Calculations on hexagonal Zn-In compound Zn<sub>3</sub>In<sub>4</sub> (P6/mmm, #191) with DFT (r2SCAN) yield a volume of 21.5 Å³/atom.
Calculations on hexagonal lanthanum iridium germanide (LaIr<sub>3</sub>Ge<sub>2</sub>) (P6/mmm, #191) with DFT (r2SCAN) yield a permittivity at 633 nm (ε1) of -2.0 and a permittivity at 633 nm (ε2) of 18.
Calculations on orthorhombic Co<sub>2</sub>PtPdCuSi (Pmm2, #25) ((3+3) SL) with DFT (r2SCAN) yield a density of states within about 0.4 eV of the Fermi level of 0.575 states/eV per atom, a spin polarisation near the Fermi level of -44.95 % and a largest spin moment on one atom of 2.069 μB.
With DFT (r2SCAN), we obtain for tetragonal calcium silver indium fluoride (CaAgInF<sub>6</sub>) (P4<sub>2</sub>nm, #102) a Debye temperature of 252 K and a minimum lattice thermal conductivity of 0.71 W/(m K).
With DFT (LDA), we obtain for orthorhombic Zr-Co compound Zr<sub>3</sub>Co (Cmcm, #63) (remark: doubtful: it includes the strain energy of another functional's geometry) a formation energy of -0.24 eV/atom.
With DFT (r2SCAN), we obtain for KAlAs2O7 (P-1) a bulk over shear modulus of 1.32, a longitudinal sound speed of 5.63 km/s, a transverse sound speed of 3.46 km/s, a mean sound speed of 3.81 km/s, a Debye temperature of 478 K and a minimum lattice thermal conductivity of 1.2 W/(m K).
Calculations on TaNbWMo (P4mm) with DFT (r2SCAN) yield a bulk modulus of 242 GPa.
Calculations on triclinic C<sub>20</sub>H<sub>24</sub>N<sub>4</sub>O<sub>6</sub> (P-1, #2) with r²SCAN+rVV10 yield an electron mass (at 2° from [1−10]) of 7.8 m_e.
With r²SCAN+rVV10, we obtain for monoclinic C<sub>7</sub>H<sub>15</sub>ClN<sub>2</sub>O (P2<sub>1</sub>, #4) a formation energy of -0.24 eV/atom.
With MACE-MPA-0 (machine-learned potential), we obtain for tetragonal Hf-Pd compound HfPd<sub>8</sub> (I4/mmm, #139) a volume of 15.9 Å³/atom.
With hybrid DFT (HSE06), we obtain for monoclinic C<sub>5</sub>H<sub>2</sub>F<sub>2</sub>N<sub>2</sub>O<sub>3</sub> (P2<sub>1</sub>/c, #14) a calculated least direct gap of 3.20 eV and a calculated band gap with spin-orbit coupling of 3.03 eV.
Calculations on trigonal K<sub>2</sub>SrMnV<sub>2</sub>O<sub>8</sub> (P-3m1, #164) with PET-OMat-S (machine-learned potential) yield a bulk modulus of 62 GPa.
Calculations on CsCuBr3 (C2221) with r²SCAN+rVV10 yield an electron mass (along b) of 3.6 m_e, an electron mass (along a) of 9.8 m_e and an electron mass (along c) of 16 m_e.
With DFT (r2SCAN), we obtain for orthorhombic PrV<sub>2</sub>O<sub>6</sub>(IO<sub>3</sub>) (Pbcm, #57) (temp. 600 K) a median speed (heat carriers along the worst direction) of 1.8 km/s and a median lifetime (heat carriers along the worst direction) of 3.6 ps.
With DFT (r2SCAN), we obtain for hexagonal Ba-Ag-In compound BaAg<sub>3</sub>In<sub>2</sub> (P6/mmm, #191) a formation energy of -0.25 eV/atom.
In the lab, MgS (rock salt, Fm-3m) shows an electronic permittivity of 5.1. With DFT (r2SCAN), we obtain for wurtzite magnesium sulfide (P6<sub>3</sub>mc, #186) an electronic permittivity by r2SCAN of 3.76.
With a hydrogen-like model (on r²SCAN's band mass), we obtain for Co<sub>i</sub> in hexagonal magnesium tantalum nitride (MgTa<sub>2</sub>N<sub>3</sub>) (P6<sub>3</sub>/mcm, #193) (remark: a hydrogen-like estimate) a defect's acceptor level, above the valence-band top of 0.00 eV and a defect's deepest level, from the nearer band edge of 0.00 eV.
With DFT (r2SCAN), we obtain for rhombohedral magnesium zinc molybdenum oxide (Mg<sub>2</sub>ZnMoO<sub>6</sub>) (R3, #146) a highest polar longitudinal frequency of 844 cm-1.
Calculations on monoclinic zirconium titanium nitride (ZrTiN<sub>2</sub>) (C2, #5) (-3% biaxial strain parallel to (010)) with PET-MAD-S 1.6 (machine-learned potential) yield an energy relative to the unstrained cell of 29.06 meV/atom and a mean in-plane stress, positive in tension of -15.01 GPa.
With DFT (r2SCAN), we obtain for hexagonal W-Au compound WAu<sub>5</sub> (P-62m, #189) (+2.4% biaxial strain parallel to (0001)) a strain normal to the (0001) plane of -2.305 %.
Calculations on Co17Ni12 (I-43m) with DFT (r2SCAN) yield a nearest neighbours (Co–Co) of 2.22 Å and a nearest neighbours (Co–Ni) of 2.30 Å.
Calculations on trigonal C<sub>8</sub>HF<sub>7</sub>N<sub>2</sub> (P3<sub>2</sub>, #145) with r²SCAN+rVV10 yield a mean Bader basin volume (C) of 7.7 Å³, a mean Bader basin volume (H) of 2.4 Å³, a mean Bader basin volume (N) of 14.2 Å³ and a mean Bader basin volume (F) of 15.0 Å³.
With r²SCAN+rVV10, we obtain for the cubic C(111)/hexagonal GaN(0001)B interface, coincidence cell 4 a shortest distance across of 1.50 Å.
With r²SCAN+rVV10, we obtain for triclinic CsPaH<sub>2</sub>Cl<sub>8</sub> (P-1, #2) a nearest neighbours (H–Cl) of 1.29 Å, a nearest neighbours (Pa–Cl) of 2.54 Å and a nearest neighbours (Cs–Cl) of 3.63 Å.
With r²SCAN+rVV10, we obtain for C8H10Br2MnN4O2 (C2/c) a Neel temperature of 6.3 K, a mean field temperature of 17 K, a Curie Weiss temperature of -17 K, a magnon bandwidth of 1.8 meV, a fastest magnon speed of 1.3 km/s and a slowest magnon speed of 0.33 km/s.
Calculations on tetragonal yttrium cobalt tin germanide (YCo<sub>4</sub>Sn<sub>2</sub>Ge<sub>4</sub>) (I-42m, #121) with DFT (r2SCAN) yield a formation energy of -0.23 eV/atom.
With DFT (r2SCAN), we obtain for a (0 2 1) slab of monoclinic Ba-Mg-In compound BaMgIn<sub>11</sub> (C2/m, #12) (top layer BaIn<sub>4</sub>, then In) a work function of 3.56 eV.
Calculations on monoclinic Hf-Mo-Mn compound HfMo<sub>2</sub>Mn<sub>9</sub> (Cm, #8) with DFT (r2SCAN) yield a mean Bader charge (Hf) of 1.47 e, a mean Bader charge (Mo) of 0.15 e and a mean Bader charge (Mn) of -0.20 e.
Calculations on cubic hafnium molybdenum carbide (Hf<sub>15</sub>MoC<sub>16</sub>) (Im-3m, #229) with DFT (r2SCAN) yield a density of 12.49 g/cm³, an energy above competing phases of 18 meV/atom, a cohesive energy of 7.98 eV/atom and a states at Fermi level of 0.18 per eV per atom.
Calculations on orthorhombic sodium copper thorium telluride (NaCuThTe<sub>3</sub>) (Cmcm, #63) with r²SCAN+rVV10 yield an electron density of states mass of 0.96 m_e, an effective density of conduction states at 300 K of 2.4e+19 per cm³, a distance to the next conduction band of 0.06 eV, a hole mass of 0.82 m_e, a hole density of states mass of 2.4 m_e and an effective density of valence states at 300 K of 9.6e+19 per cm³.
With DFT (r2SCAN), we obtain for rhombohedral Ag-Al compound AgAl<sub>4</sub> (R-3m, #166) a shear modulus of 43 GPa and a Young's modulus of 112 GPa.
With DFT (r2SCAN), we obtain for tetragonal titanium nickel antimonide (Ti<sub>3</sub>Ni<sub>4</sub>Sb<sub>4</sub>) (I-42m, #121) a highest phonon frequency of 296 cm-1, a highest longitudinal phonon frequency at gamma of 296 cm-1, a mean phonon frequency of 196 cm-1, a Debye temperature of the mean phonon frequency of 376 K, a widest phonon gap of 11 cm-1 and a zero point energy of 36.4 meV/atom.